First-principles data

Within r2SCAN, Co1 Fe3 In4 Ti8 (P1, #1) is found to have a unit cell volume (16 atoms) of 265.2 Å³.
Within PBE, Ni2InSb (Fm-3m) is found to have a volume of the conventional unit cell (Z = 4) of 263.5 Å³ and a volume per atom of 16.47 Å³.
Ag2 Co1 O2 Se2 Sr2 (I4/mmm, #139) was studied in PBEsol, where its unit cell volume (Z = 2) equals 312.7 Å³.
Ba4 S10 U3 (I4/mmm, #139) was studied in r2SCAN+rVV10, where its cell volume (34 atoms) equals 1007 Å³.
Within r2SCAN, Ca2Bi3 (C2/m) is found to have a volume of the unit cell of 323.8 Å³, a number of atoms in the cell of 10 and a volume per atom of 32.38 Å³.
Within r2SCAN+rVV10, Co1 Cu1 Zr4 (Cmmm, #65) is found to have a volume of the unit cell (12 atoms) of 221.5 Å³.
Mg3 O5 Ta1 (I$\bar{4}$m2, #119) was studied in r2SCAN, where its unit-cell volume (18 atoms) equals 211.1 Å³.
CsZnSb (P63/mmc) was studied in r2SCAN, where its unit cell volume (6 atoms) equals 219.4 Å³.
Cu2 Se2 Si1 Te2 Zn1 (Fmm2, #42) was studied in r2SCAN+rVV10, where its volume of the unit cell equals 752.0 Å³ and its number of atoms in the cell equals 32.
Ba2 Cu2 Na3 (Cmmm, #65) was studied in rev-vdW-DF2, where its conventional cell volume equals 482.0 Å³ and its number of formula units Z equals 2.
Al1 N1 Zr2 (R$\bar{3}$m, #166) was studied in BLYP, where its volume of the unit cell (hexagonal axes, 12 atoms) equals 205.6 Å³ and its volume per atom equals 17.14 Å³.
Al4 As2 P1 Sb1 (I$\bar{4}$, #82) was studied in GFN1-xTB (tight binding), where its volume of the conventional unit cell (16 atoms) equals 357.3 Å³ and its volume per atom equals 22.33 Å³.
Within PET-OMAD-S (machine-learned potential), Ge2 Si4 V1 W2 (C2/m, #12) is found to have a unit cell volume of 245.1 Å³ and a number of formula units Z of 2.
Pm2MgO4 (Pbam) was studied in r2SCAN, where its unit-cell volume (14 atoms) equals 187.7 Å³.
Within PBEsol, Hf1 N4 Ti1 Zr2 (I4/mmm, #139) is found to have a unit cell volume of 178.7 Å³ and a number of atoms in the cell of 16.
alpha-GeTe (R3m, #160) was studied in PBEsol, where its unit cell volume (hexagonal axes) equals 157.1 Å³ and its number of atoms in the cell equals 6.